At the r2SCAN+rVV10 level, amorphous Si0.62Zr0.23B0.15Ox (remark: a learned potential made the glass; the cells have voids) shows a cv (harmonic, 500 K) of 0.820 kJ/(kg K) and a cv (harmonic, 600 K) of 0.870 kJ/(kg K).